With PET-OMAD-S (machine-learned potential), we obtain for TaNbN₂ (P6̄m2) a conventional cell volume of 42.63 Å³, a number of formula units Z of 1 and a volume per atom of 10.66 Å³.
Calculations on Ga₂B₃P₅ (Imm2) with PBEsol yield a conventional cell volume (20 atoms) of 290.2 Å³ and a volume per atom of 14.51 Å³.
Calculations on Be₄ZnSe₅ (I4̄m2) with r2SCAN yield a conventional cell volume (Z = 2) of 365.7 Å³ and a volume per atom of 18.28 Å³.
With PET-OMAD-S (machine-learned potential), we obtain for Rh₂PdAl₃ (P4/mmm) a conventional cell volume (Z = 1) of 80.62 Å³.